DFT results

PET-OMat-S (machine-learned potential) run on alpha-molybdenum diboride (space group P6/mmm, hexagonal) finished: conventional cell volume (Z = 1) = 26.39 Å³
PET-OMAD-S (machine-learned potential) run on Mg₄SeTe₃ (space group Cmmm, orthorhombic) finished: volume of the conventional unit cell = 389.3 Å³, number of atoms in the cell = 16
PBEsol run on TiZrSi₂ (space group Pmc2₁, orthorhombic) finished: volume of the conventional unit cell = 128.0 Å³, number of formula units Z = 2
MACE-MPA-0 (machine-learned potential) run on Ti₂N₂Te (space group P-3m1, trigonal) finished: cell volume = 72.23 Å³, number of formula units Z = 1
PBE run on HfSn₂ZrO₈ (space group I-4, tetragonal) finished: unit cell volume = 280.6 Å³, number of formula units Z = 2
r2SCAN run on gamma-caesium lead triiodide finished: conventional cell volume = 932.8 Å³, number of atoms in the cell = 20
SOGGA run on RhTiZr₂ (space group P4/mmm, tetragonal) finished: unit cell volume (Z = 1) = 72.47 Å³
PET-OMAD-S (machine-learned potential) run on Nb₃AsP₂ (space group Cm, monoclinic) finished: unit-cell volume = 386.9 Å³, number of formula units Z = 4
SevenNet-l3i5 (machine-learned potential) run on CsLuCl4 (space group R-3m) finished: unit cell volume (hexagonal axes, Z = 3) = 571.8 Å³, volume per atom = 31.77 Å³
MACE-MPA-0 (machine-learned potential) run on andalusite (Al₂SiO₅) finished: conventional cell volume = 354.6 Å³, number of atoms in the cell = 32
r2SCAN run on PdInSb (space group P4/nmm) finished: unit cell volume (Z = 2) = 136.6 Å³
r2SCAN run on SnIrCo₂ (space group P3m1, trigonal) finished: unit-cell volume (Z = 6) = 365.0 Å³
MACE-MPA-0 (machine-learned potential) run on Pd₃Sc₂Y (space group P4/mmm, tetragonal) finished: cell volume = 116.1 Å³, number of formula units Z = 1
PET-OMat (a learned potential that was trained on PBE), at its own relaxed structure and not DFT's run on Cr23C6 (space group Fm-3m) finished: unit cell volume (116 atoms) = 1170 Å³
PBE run on InScYN₃ (space group I4mm, tetragonal) finished: unit-cell volume (Z = 2) = 158.5 Å³
MS1 run on YBa₃ (space group Cmmm, orthorhombic) finished: volume of the unit cell (Z = 2) = 425.4 Å³, volume per atom = 53.18 Å³